DFT results

According to r²SCAN, hexagonal Rb3AgTe (#176) has a unit-cell volume (Z = 2) of 440.1 Å³ and a volume per atom of 44.01 Å³.
At the r²SCAN level, orthorhombic Ti2Ta2Pt4Al3Cu5 (#42) shows a volume of the unit cell of 924.7 Å³ and a number of formula units Z of 4.
At the AM05 level, monoclinic Bi2CdS4 (#12) shows a cell volume V (Z = 4) of 684.3 Å³ and a volume per atom of 24.44 Å³.
At the GGA-PBEsol level, orthorhombic BaLaCuS2Se (#63) shows a unit cell volume (24 atoms) of 615.5 Å³.
At the r²SCAN level, cubic V6SnSb (#200) shows a conventional cell volume (Z = 1) of 119.1 Å³ and a volume per atom of 14.89 Å³.
At the MACE-MPA-0 (machine-learned potential) level, tetragonal Pt4Cu (#87) shows a unit-cell volume (10 atoms) of 149.5 Å³ and a volume per atom of 14.95 Å³.
At the RPBE level, AuAg2Sn (P3m1) shows a unit cell volume (Z = 1) of 83.78 Å³.
According to r²SCAN, monoclinic GdWO4Cl (#12) has a unit cell volume (Z = 4) of 502.3 Å³.
According to r²SCAN, PtPd4Zn5 (P4/mmm) has a cell volume V (10 atoms) of 140.1 Å³.
At the r2SCAN+rVV10 level, orthorhombic Y2MoO7 (#71) shows a unit cell volume (20 atoms) of 251.8 Å³.
According to r²SCAN, monoclinic SrCa2Te3 (#15) has a cell volume of 824.0 Å³ and a number of formula units Z of 4.
At the r²SCAN level, monoclinic Hf2NiSb (#11) shows a unit cell volume (8 atoms) of 153.8 Å³.